Calculated properties

Formula; Space group; Case; Method; Mean effective mass of conduction electrons from one-shot GW [mₑ]
orthorhombic barium indium oxide; -; -; G₀W₀@r2SCAN, with spin-orbit coupling where it matters, averaged at 300 K, over all directions; 0.27
ilmenite-type CuVO3; R-3; start: r²SCAN, carriers: electrons; G₀W₀@r2SCAN, with spin-orbit coupling where it matters, averaged at 300 K, over all directions; 3.28